Q: What does r2SCAN give for Re₃Ti₃GeSi₂ in P6̄2m?
A: The bulk modulus K is 230 GPa.